BaV(PO4)2 (C2/m); r2SCAN+U; volume of the unit cell (Z = 2) 325.2 Å³; volume per atom 13.55 Å³